Simulation summary

Task: estimate the r2SCAN+rVV10 result for HgUO₂(TeO₃)₂ (space group C2/m).
Answer: atomic volume 15.7 A^3/atom

Task: estimate the DFT-r2SCAN result for Ca₃Ag₂Zn (space group Cmmm).
Answer: electric field gradient Vzz at Ag 1.57 ×10²¹ V/m², asymmetry parameter η of the Ag EFG tensor 0.24, electric field gradient Vzz at Zn -0.37 ×10²¹ V/m², asymmetry parameter η of the Zn EFG tensor 0.58, modulus of the zinc nuclear quadrupole coupling e²Qq/h 1.10 MHz and max. NQR freq. (Zn) 0.312 MHz